GGA-PBEsol predicts that rhombohedral Au2Mo3V3 (R32) (on the lattice of V3Mo3Ni2) has a lowest zone-center optical phonon frequency (negative if imaginary) of 108.2 cm-1.